crystal & theory & maximum magnitude of the atomic-sphere moment μ(V) [Bohr magnetons] \\
\hline
low-temperature clinopyroxene LiVSi2O6 & DFT-HSE06 & 1.50 \\